DFT results

Calculations on CaNbO2N (Pmc21) with r2SCAN's harmonic phonons yield a zero-point shift of the gap at a fixed lattice, with r2SCAN's phonons of -406 meV and a shift of the gap at 300 K at a fixed lattice, with r2SCAN's phonons of -495 meV.